DFT results

Compound & Space group & Method & Ps [μC cm⁻²] \\
\hline
WO3 & P31m & r2SCAN+U, at 0 K, by one route & 48.0 \\
NbI2Cl3 & C222_1 & r2SCAN+rVV10, at 0 K, by one route & 0.0 \\
Sb2S6O21 & P-1 & r2SCAN+rVV10, at 0 K, by one route & 0.0 \\
NaOH·H2O & Pc & rev-vdW-DF2, at 0 K, by one route & 18.0 \\
K2ZnI4 & P21 & r2SCAN, at 0 K, by one route & 5.3 \\
Li2FeInO4 & Pm & r2SCAN, at 0 K, by one route & 79.4 \\
AgZnScS3 & R3m & PBEsol, at 0 K, by one route & 5.0 \\
lead tetrachloride & C2/c & r2SCAN+rVV10, at 0 K, by one route & 0.0 \\
BiZnO3 & R3 & r2SCAN, at 0 K, by one route & 63.6 \\
thallium(III) chloride & C2/m & r2SCAN+rVV10, at 0 K, by one route & 0.0 \\
LiLa2FeO6 & R-3 & r2SCAN+U, at 0 K, by one route & 0.0 \\